Simulation summary

According to DFT-r2SCAN, monoclinic iron cobalt phosphide Fe15CoP64 (space group C2) has a heat of formation of -0.32 eV/atom.
According to DFT-HSE06, monoclinic lutetium cadmium tin oxide Lu6CdSnO12 (space group C2/c) has a heat of formation of -3.11 eV/atom.
According to r²SCAN+U, tetragonal barium holmium uranium oxide Ba2HoUO6 (space group I4/m) has a heat of formation of -3.62 eV/atom.
According to DFT-r2SCAN, trigonal magnesium iridium phosphide MgIr2P2 (space group P3_221) has a heat of formation of -0.58 eV/atom.
According to DFT-r2SCAN, monoclinic manganese zirconium selenide MnZr4Se8 (space group C2/m) has a heat of formation of -1.49 eV/atom.
Experiment gives CuGaTe2 (I-42d) a formation enthalpy of -168.2 kJ/mol. At the DFT-r2SCAN level, chalcopyrite CuGaTe2 (space group I-42d) shows a heat of formation of -0.35 eV/atom.
According to DFT-HSE06, tetragonal Ca4GeSe4Te (space group I4/m) (remark: doubtful: it includes the strain energy of another functional's geometry) has a heat of formation of -1.70 eV/atom.
At the LAK level, rhombohedral cesium scandium sulfide CsScS2 (space group R-3m) shows a heat of formation of -2.00 eV/atom.
Measurements on Ni2Si (orthorhombic, Pnma) find a formation enthalpy of -34.1 kcal/mol (298 K). According to DFT-r2SCAN, theta-Ni2Si (space group P63/mmc) has a heat of formation of -0.48 eV/atom.
According to DFT-r2SCAN, FeCo2 (space group P2/m) has a heat of formation of -0.09 eV/atom.
At the r²SCAN+rVV10 level, monoclinic yttrium indium telluride Y3In2Te6 (space group C2/m) shows a heat of formation of -1.21 eV/atom.
When CaMgSi2O6 (C2/c) is measured, the formation enthalpy is -3200.6 kJ/mol (diopside, 298 K). At the DFT-HSE06 level, diopside (calcium magnesium metasilicate) shows a heat of formation of -3.04 eV/atom.
As measured, FeO (Fm-3m) has a formation enthalpy of -272 kJ/mol. According to vdW-DF-cx, rock-salt ferrous oxide has a heat of formation of -0.98 eV/atom.
According to DFT-r2SCAN, tetragonal SbSiV (space group P4/nmm) has a heat of formation of -0.29 eV/atom.
According to DFT-HSE06, triclinic niobium molybdenum oxide Nb2MoO8 (space group P1) has a heat of formation of -2.44 eV/atom.
According to DFT-HSE06, trigonal Ni-Au-Sn compound Ni2AuSn2 (space group P3m1) (remark: doubtful: it includes the strain energy of another functional's geometry) has a heat of formation of -0.25 eV/atom.